Calculated properties

trirutile CoTa$_2$O$_6$ was studied in Boltzmann equation in the hybrid HSE06 (remark: without scattering by spins), where its ratio of the best direction's lattice thermal conductivity to the worst's at 300 K by the Boltzmann equation in HSE06 equals 1.12, its lattice thermal conductivity in its worst direction at 300 K by the Boltzmann equation in HSE06 equals 5.90 W/(m K) and its mean lattice thermal conductivity in HSE06 at 300 K equals 6.37 W/(m K).